crystal; space group; case; method; result
MgTiPtGa; No. 216; -; r²SCAN; "reflectivity (450 nm) 44 %; reflectivity (550 nm) 40 %; reflectivity (633 nm) 49 %; reflectivity (650 nm) 49 %"
ordered AgGaSe0.5S1.5; No. 5; p-type carriers; r2SCAN+SOC; "Seebeck coefficient S at T = 900 K and doping concentration 1e+18 cm⁻³ 759 μV K⁻¹; Seebeck coefficient S at T = 900 K and doping concentration 1e+19 cm⁻³ 563 μV K⁻¹; Seebeck coefficient S at T = 900 K and doping concentration 1e+20 cm⁻³ 367 μV K⁻¹; Seebeck coefficient S at T = 900 K and doping concentration 1e+21 cm⁻³ 182 μV K⁻¹"